DFT results

zincite (ZnO) / revPBE / conventional cell volume: 50.11 Å³ / number of atoms in the cell: 4
orthorhombic MgLa2Co2 in Immm / r²SCAN+rVV10 / conventional cell volume: 216.5 Å³ / number of formula units Z: 2 / volume per atom: 21.65 Å³
monoclinic YSc5S6 in C2/m / PBEsol / conventional cell volume (Z = 2): 422.6 Å³ / volume per atom: 17.61 Å³
BaCd in Pm-3m / BLYP / conventional cell volume: 78.95 Å³ / number of atoms in the cell: 2 / volume per atom: 39.48 Å³
hexagonal Ca3PBi in P-6m2 / PBE+D3(BJ) / conventional cell volume (5 atoms): 176.3 Å³
tetragonal Ti2Ag2Al in I4/mmm / PBEsol / conventional cell volume (10 atoms): 161.5 Å³
orthorhombic SrPdIrAl5 in Imm2 / r²SCAN+rVV10 / conventional cell volume (16 atoms): 300.2 Å³
KLaAl2As2 in Pm / PBE+D4 / conventional cell volume (Z = 1): 186.0 Å³